Calculated properties

Crystal & Symmetry & Case & Theory & Result & experiment \\
\hline
AlGaO3 & C2/c & +0.8% biaxial strain in the (001) plane & SOGGA & effective mass of electrons 0.32 m₀ & - \\
orthorhombic Ni4B3 & Pnma, No. 62 & - & r²SCAN & one-dimensional r.m.s. amplitude of vibration of nickel atoms at 298 K 0.064 Å; one-dimensional r.m.s. amplitude of vibration of boron atoms at 298 K 0.071 Å & - \\
BaNiPdP4 & I-4m2 & -0.5% uniaxial strain along [100] & HSE & D(E) averaged from about 0.2 eV below to about 0.2 eV above E_F 0.245 states/eV per atom; total energy per atom referenced to zero strain -0.018 meV/atom; uniaxial stress (+ tensile, − compressive) -0.118 GPa & - \\
triclinic AlH5C6OCl2 & P-1, No. 2 & - & r²SCAN+rVV10 & shortest H–C bond length 1.08 Å; nearest-neighbour C–C distance 1.38 Å; shortest C–O bond length 1.40 Å; shortest Al–O bond length 1.82 Å; shortest Al–Cl bond length 2.09 Å & - \\
γ-Nb4N3 & - & - & r²SCAN & formation enthalpy -1.14 eV/atom & - \\
orthorhombic ZnNi3Sr3 & Cmcm, No. 63 & - & r²SCAN & formation enthalpy -0.03 eV/atom & - \\
monoclinic Pu2RbF8 & C2/m, No. 12 & - & r²SCAN+U & density of electronic states at ε_F 0.75 per eV per atom & - \\
tetragonal Al3Rh2V & P4/mmm, No. 123 & - & r²SCAN & mean V Bader volume 14.5 Å3; mean Rh Bader volume 22.3 Å3; mean Al Bader volume 7.7 Å3 & - \\
trigonal GeSb4Te7 & - & under uniaxial strain of +0.75% in the [11-20] direction & MGGAC & calculated bandgap energy 0.43 eV & GeSb4Te7 (amorphous): optical gap = 0.5 eV (film, optical transmission) \\
trigonal CrAg2O2 & P-3m1, No. 164 & - & r²SCAN+U & shear modulus G 41.7 GPa; modulus of elasticity 114 GPa; Poisson's ratio ν 0.36; crystallographic density D_x 7.61 g/cm³; bulk modulus (K) 138 GPa; universal elastic anisotropy (A_U) 5.1 & - \\
trigonal In2GeSTe2 & P3m1, No. 156 & - & SevenNet-0 (machine-learned potential) & formation enthalpy -0.26 eV/atom & - \\
tetragonal In3Gd5 & I4/mcm, No. 140 & - & r²SCAN & logarithmic volume derivative of the magnetic moment 0.04; bulk modulus (K) 51.8 GPa & - \\
Ti5ZnGa3 & P63/mcm & - & r²SCAN & Ti 3d projected DOS at the Fermi level (states/eV per Ti atom) 1.01; Zn 3d projected DOS at the Fermi level (states/eV per Zn atom) 0.009; Ga 4s projected DOS at the Fermi level (states/eV per Ga atom) 0.009; Ga 4p projected DOS at the Fermi level (states/eV per Ga atom) 0.14 & - \\
tetragonal NbFeMg30O32 & P4/mmm, No. 123 & - & r²SCAN+U & shear modulus G 126 GPa; modulus of elasticity 301 GPa & - \\
rhombohedral Ag6IF12 & R-3, No. 148 & - & r²SCAN & volume 16.0 Å3/atom & - \\
monoclinic HgCdSe2 & Cm, No. 8 & (001) biaxial strain, ε_∥ = +1.5%, ε_⊥ = 0 & r²SCAN & total energy per atom referenced to zero strain 4.350 meV/atom; half-trace of the in-plane stress tensor (compression negative) 1.540 GPa & - \\
cubic WNbTaTi & F-43m, No. 216 & - & r²SCAN & interband part of Im ε(ω) at a photon energy of 0.5 eV 133; interband part of Im ε(ω) at a photon energy of 0.75 eV 56; interband part of Im ε(ω) at a photon energy of 1 eV 25; interband part of Im ε(ω) at a photon energy of 1.25 eV 14; interband part of Im ε(ω) at a photon energy of 1.5 eV 13; interband part of Im ε(ω) at a photon energy of 2 eV 15 & - \\
MgSiS3 & P21/m & - & r²SCAN+rVV10 & high-frequency edge of the phonon DOS 657 1/cm; highest LO phonon frequency at Γ 657 1/cm; average phonon frequency ⟨ω⟩ 273 1/cm; equivalent Debye temperature for the first phonon frequency moment 525 K; maximum phonon gap width Δω_max 24 1/cm; zero-point energy (ZPE) 50.9 meV/atom & - \\
Ga2SeS2 & Cc & - & r²SCAN & shear modulus G 26.0 GPa; modulus of elasticity 63.1 GPa; Poisson's ratio ν 0.21; crystallographic density D_x 4.07 g/cm³; bulk modulus (K) 35.5 GPa; universal elastic anisotropy (A_U) 0.46 & - \\
triclinic ScK2HBr6 & P-1, No. 2 & - & r²SCAN+rVV10 & energy above the convex hull 42 meV/atom; atomisation energy per atom 3.33 eV/atom; crystallographic density D_x 3.32 g/cm³ & - \\
NbSb7F40 & P-1 & (1-11) surface & r²SCAN+rVV10 & E_surf 0.13 J/m2 & - \\
Y2Fe2In & Cmmm & - & r²SCAN & volume 21.6 Å3/atom & - \\
Ba2SnS3F2 & Pnma & (001) surface, ending in 2 S over half a plane of Ba and S, from the bulk band edges & r²SCAN & surface IP 5.07 eV & - \\
tetragonal InPd2Ti2Sb & I-42d, No. 122 & - & r²SCAN & lattice vibrational free energy at 50 K 31 meV/atom; lattice vibrational free energy at 100 K 27 meV/atom; lattice vibrational free energy at 200 K 9 meV/atom; lattice vibrational free energy at 298 K -21 meV/atom; lattice vibrational free energy at 600 K -153 meV/atom; lattice vibrational free energy at 1000 K -389 meV/atom & - \\
monoclinic CeTl2Br2Cl4 & C2/m, No. 12 & - & r²SCAN+rVV10 & Br quadrupolar coupling constant C_Q (absolute value) 28.7 MHz; highest nuclear quadrupole resonance frequency of bromine 14.4 MHz; principal EFG component V_zz at the Cl site 1.35 ×10²¹ V/m²; EFG asymmetry parameter η at the Cl site 0.52; Cl quadrupolar coupling constant C_Q (absolute value) 2.66 MHz; highest nuclear quadrupole resonance frequency of chlorine 1.39 MHz & - \\
LiBaPO4 & P31c & - & r²SCAN & dE_g/dP 41.6 meV/GPa; calculated band-gap deformation potential dE_g/d ln V -3.04 eV; calculated hydrostatic deformation potential of the lowest direct gap (dE/d ln V) -3.04 eV; bulk modulus (K) 73.1 GPa & - \\
Sr2Cu3AgSn4 & P-4m2 & - & r²SCAN & λ at the reflectance dip 490 nm; reflectance at the dip 30 % & - \\
cubic Li9NS3 & Pm-3m, No. 221 & - & r²SCAN & frequency of the most intense Raman mode 592 1/cm; integrated intensity of the strongest Raman line as a percentage of the total 52; Raman efficiency dS/dΩ of the most intense line 83 ×10⁻⁹ per cm per sr; sum of the scattering efficiencies of all Raman lines 160 ×10⁻⁹ per cm per sr; mean optical dielectric constant 4.10 & - \\
tetragonal Fe2Mn2V2GeSi & P-4m2, No. 115 & - & r²SCAN & 4s-projected electron count per Ge site in the occupied bands 1.3; centre of gravity of the occupied Ge 4s states with respect to the Fermi energy -10.54 eV; 4p-projected electron count per Ge site in the occupied bands 3.2; centre of gravity of the occupied Ge 4p states with respect to the Fermi energy -4.86 eV; 3p-projected electron count per Si site in the occupied bands 3.1; centre of gravity of the occupied Si 3p states with respect to the Fermi energy -4.75 eV & - \\
orthorhombic RhScSi (001) surface & Pnma, No. 62 & terminated by Sc over Si & r²SCAN & Δz of surface Sc (positive away from the slab center) -0.20 Å & - \\
rhombohedral La2Rb2S3 & R-3m, No. 166 & - & r²SCAN+rVV10 & K_0 23 GPa & - \\
triclinic Mg3Cr4P6O24 & P-1, No. 2 & - & r²SCAN+U & dE_g/dP 23.9 meV/GPa; calculated band-gap deformation potential dE_g/d ln V -3.23 eV; calculated hydrostatic deformation potential of the lowest direct gap (dE/d ln V) -3.23 eV; logarithmic volume derivative of the magnetic moment 0.08; bulk modulus (K) 135 GPa & - \\